formula & space group & method & remark & result \\
\hline
SrGaAlTe4 & P4/nbm & r2SCAN+rVV10 & - & Ga quadrupolar coupling magnitude 2.10 MHz; highest Ga NQR frequency 1.05 MHz; zz component of the Al electric-field-gradient tensor in its principal axis system -0.26 ×10²¹ V/m²; EFG asymmetry parameter η at the Al site 0.00; Al quadrupolar coupling magnitude 0.935 MHz; highest Al NQR frequency 0.281 MHz \\
Rh4PtAl5 & P4/mmm & r2SCAN meta-GGA & - & compression modulus 214 GPa \\
La3Au8Al3 & C2/m & r2SCAN with the coupling to phonons & - & electronic specific heat coefficient γ calculated with r2SCAN 24.46 mJ/(mol K²) \\
KUSi2O7 & P4/mbm & r2SCAN+U and HSE06 & - & frequency of the highest polar LO mode 1224 cm⁻¹ \\
TiCu4Au & F-43m & r2SCAN meta-GGA & - & 450 nm reflectance 60 %; 550 nm reflectance 52 %; 633 nm reflectance 55 %; 650 nm reflectance 54 % \\
SrInF6 & Fm-3m & r2SCAN meta-GGA & without LO-TO splitting & highest Γ-point phonon frequency 517 cm⁻¹ \\
MnPt3Se8 & R-3m & r2SCAN+rVV10 & - & vib. free energy (50 K) 30 meV per atom; vib. free energy (100 K) 26 meV per atom; vib. free energy (200 K) 6 meV per atom; vib. free energy (298 K) -24 meV per atom; vib. free energy (600 K) -161 meV per atom; vib. free energy (1000 K) -401 meV per atom \\
SrPd3Se4 & Pm-3n & r2SCAN meta-GGA & - & ΔHf -0.82 eV/atom \\
Ba2PdIn & R3m & r2SCAN+rVV10 & - & In quadrupolar coupling magnitude 237 MHz; highest In NQR frequency 39.5 MHz \\
SrZnGa2Al & I-4m2 & r2SCAN meta-GGA & - & ΔHf -0.45 eV/atom \\
LaPdGa2Si & Imm2 & r2SCAN meta-GGA & - & ΔHf -0.78 eV/atom \\
Y5FeRh4H30 & R-3m & DFT (PBEsol) & - & density 5.05 g/cm³; DOS at the Fermi level 0.08 per eV per atom \\